compound; symmetry; functional; magnetic moment at the dysprosium sites with 4f moments omitted [Bohr magnetons]
ZnDy; Pm-3m; r2SCAN; 0.05